Calculated properties

| Crystal | Space group | Case | Method | Result |
|---|---|---|---|---|
| RhSbO4 | P2/c | - | r²SCAN | magnetic moment 0.0 μB/atom |
| Td-tantalum iridium telluride | - | 2D form, 1 layer thick | PET-MAD-S 1.6+D3(BJ) (machine-learned potential) | cleavage energy Ecl 0.4 J/m2 |
| Co6LuYB4 | P6/mmm | - | GGA-PBEsol | mean density of states in a window of roughly ±0.4 eV centred on EF 0.642 states/eV per atom; GH 134.4 GPa; VRH Young's modulus 337.4 GPa; elastic modulus C11 417.3 GPa; elastic modulus C12 108.4 GPa; elastic modulus C13 170.5 GPa |
| antifluorite sodium selenide | - | biaxially strained by +2% in the (001) plane | GGA-PBEsol | B0 22 GPa |
| ordered Hf1.5Zr0.5SnC | P3m1 | - | r²SCAN | ρ 10.53 g cm⁻³; ΔE vs. competing phases 14 meV atom⁻¹; cohesive energy Ec 6.66 eV/atom; DOS at the Fermi level 0.37 per eV per atom |
| double perovskite Ba2ScNbO6 | Fm-3m | - | r²SCAN, averaged at 300 K | average hole effective mass 2.08 m0 |
| Al3Fe4Mn | P4/mmm | - | GGA-PBEsol | ρ 6.71 g cm⁻³; DOS at the Fermi level 1.03 per eV per atom |
| PbLi2Se2 | P-3m1 | - | r²SCAN+rVV10, with polar phonons by Feynman's polaron | phonon-renormalised electron mass (Fröhlich polaron) 0.339 m0; Fröhlich polaron mass for holes 0.710 m0 |